We ran vdW-DF3-opt2 on ZnAl₂S₄ (zinc aluminum sulfide) [R3̄m, rhombohedral] and found that its cell volume (hexagonal axes, 21 atoms) is 421.9 Å³.
When Al1 B4 P4 Sb1 [I4̄, tetragonal] is calculated with MS0, the unit-cell volume (20 atoms) is 286.6 Å³ and the volume per atom is 14.33 Å³.
When ordered GaP₀.₂As₀.₈ [I4̄, tetragonal] is calculated with MACE-MPA-0 (machine-learned potential), the unit cell volume is 460.5 Å³ and the number of atoms in the cell is 20.
We ran PET-OMat-S (machine-learned potential) on Cu1 Fe1 Ga2 Rh4 [P4/mmm, tetragonal] and found that its conventional cell volume (8 atoms) is 108.5 Å³ and its volume per atom is 13.56 Å³.
We ran r2SCAN meta-GGA on hexagonal Co2Ge [P63/mmc] and found that its cell volume V (6 atoms) is 69.06 Å³.
We ran DFT (PBEsol) on Zr3TiSb4 [P3m1] and found that its cell volume is 186.6 Å³ and its number of formula units Z is 1.
We ran vdW-DF3-opt2 on triphylite (lithium iron(II) phosphate) and found that its volume of the unit cell (Z = 4) is 287.8 Å³.
We ran r²SCAN+rVV10 on AgCN₄H₄ [P1̄, triclinic] and found that its unit cell volume is 186.6 Å³ and its number of atoms in the cell is 20.